Simulation summary

With r²SCAN, we obtain for Mg$_2$Pd$_2$Ga (C2/c, No. 15) a formation energy relative to the convex hull of 38 meV atom⁻¹, an energy of cohesion of 3.50 eV atom⁻¹, an electronic density of states at the Fermi level N(E$_F$) of 0.31 per eV per atom, a γ$_{band}$ of 3.65 mJ/(mol K²) and a theoretical density of 6.38 g cm⁻³.
Calculations on amorphous In56Zn20Mg19Ga5 oxide with r2SCAN+rVV10 (remark: a learned potential made the glass) yield a S$_{vib}$(300 K) of 2.57 k_B per atom and a vibrational zero-point energy of 61.7 meV atom⁻¹.
With r²SCAN, we obtain for LaCo$_2$Al$_2$B (P4/mmm, No. 123) a formation energy relative to the convex hull of 104 meV atom⁻¹, an energy of cohesion of 4.86 eV atom⁻¹, an electronic density of states at the Fermi level N(E$_F$) of 0.42 per eV per atom, a γ$_{band}$ of 5.94 mJ/(mol K²) and a theoretical density of 5.82 g cm⁻³.
Calculations on ordered W$_{0.875}$Mo$_{0.125}$ (R$\bar{3}$m, No. 166) with r²SCAN yield a vibrational entropy S$_{vib}$ at T = 50 K of 1.9 J/(mol K), a vibrational entropy S$_{vib}$ at T = 100 K of 9.3 J/(mol K), a vibrational entropy S$_{vib}$ at T = 200 K of 22.6 J/(mol K), a vibrational entropy S$_{vib}$ at T = 298 K of 31.8 J/(mol K), a vibrational entropy S$_{vib}$ at T = 600 K of 48.7 J/(mol K) and a vibrational entropy S$_{vib}$ at T = 1000 K of 61.3 J/(mol K).